Simulation summary

[r2SCAN+rVV10] Ba₂Sr₄Bi₃F₂ [I4/mmm]: enthalpy of formation = -1.9 eV atom⁻¹
[rev-vdW-DF2] HfZr₂MoTe₈ [C2/m]: enthalpy of formation = -0.6 eV atom⁻¹
[hybrid DFT (HSE06)] Mg2Cu3S4Te [R3m]: enthalpy of formation = -0.5 eV atom⁻¹
[TPSS] Sc₃Ga [Immm] (remark: doubtful: it includes the strain energy of another functional's geometry): enthalpy of formation = -0.4 eV atom⁻¹
[DFT (PBEsol)] Cs₂NiBr₅ [I4mm]: enthalpy of formation = -1.2 eV atom⁻¹
[WC] NaSnCl3 [Cm] (remark: doubtful: it includes the strain energy of another functional's geometry): enthalpy of formation = -1.4 eV atom⁻¹
[DFT (r2SCAN)] Hf₃N₄ [Pnma]: enthalpy of formation = -1.9 eV atom⁻¹
[r2SCAN+D3(BJ)-ATM+SOC] K₄H₄TeSSe₂ [Cm]: enthalpy of formation = -0.8 eV atom⁻¹
[SCAN] Sc₄C₃ [I4̄3d] (remark: doubtful: it includes the strain energy of another functional's geometry): enthalpy of formation = -0.7 eV atom⁻¹
[SevenNet-0 (machine-learned potential)] CdZn2O3 [Cc]: enthalpy of formation = -1.3 eV atom⁻¹
[r2SCAN+rVV10] 6H-RbMgCl3 [P63/mmc]: enthalpy of formation = -2.3 eV atom⁻¹
[DFT (r2SCAN)] GaAlBP3 [Imm2]: enthalpy of formation = -0.4 eV atom⁻¹
[r2SCAN+rVV10] C₆H₄N₂O [P2₁/c]: enthalpy of formation = 0.1 eV atom⁻¹
[DFT (PBEsol)] In₃Al₃As₂N₃Sb [Cm]: enthalpy of formation = -0.2 eV atom⁻¹
[r2SCAN+U] TiTcO₄ [I4₁md]: enthalpy of formation = -2.5 eV atom⁻¹
[DFT (PBEsol)] Lu2Zr2O7 [C2/m]: enthalpy of formation = -3.4 eV atom⁻¹